compound	space group	system	theory	remark	result
Ca₂EuV₂O₈	#166	-	HSE06 hybrid DFT	-	calculated electronic band gap 1.36 eV
YNaGe₂S₄	#10	-	PET-MAD-S 1.6 (machine-learned potential)	-	atomic volume 21.3 Å3/atom
Sr2BN2Cl	Pnma	at 600 K	r2SCAN meta-GGA	-	median mean free path of heat carriers 5.3 nm; median group velocity of heat-carrying phonons 2.0 km/s; median τ of heat-carrying phonons 3.0 ps
Cu₄Zn₅Ga	#12	-	r2SCAN meta-GGA	metallic, and in good metals electrons carry most of the heat	B/G 2.96; longitudinal speed of sound 4.53 km/s; speed of sound (transverse waves) 2.18 km/s; mean acoustic wave velocity 2.46 km/s; Debye temperature 305 K; glass limit of κ_lat 0.86 W/mK
CoZnIn	#47	-	r2SCAN meta-GGA	-	width of the hyperbolic region 0.00 eV; average interband ε₂ between 800 and 2500 nm 39
NiIr₂	#71	(101)-oriented surface	the study of adsorption in HSE06+D4 (starting from r2SCAN's structures)	-	N adsorption energy (HSE06+D4) -0.43 eV; O adsorption energy (HSE06+D4) 0.66 eV; difference in adsorption energies ΔE_ads(N) − ΔE_ads(O) from D4-corrected HSE06 -1.09 eV
Ca₂RuH₆	#225	-	r2SCAN meta-GGA	-	Frohlich constant for electrons 2.15; polaronic binding energy of a conduction electron 97 meV; electron polaron effective mass 1.1 m₀; dimensionless Fröhlich hole–phonon coupling constant 9.85; average LO phonon energy 44 meV
LiIrTl₂H₆	#164	-	r2SCAN meta-GGA	-	occupation n_5d per Ir atom 8.0; occupied Ir 5d band centre relative to the VBM -2.07 eV; occupation n_6s per Tl atom 1.9; occupied Tl 6s band centre relative to the VBM -3.78 eV; occupation n_6p per Tl atom 0.9; occupied Tl 6p band centre relative to the VBM -2.97 eV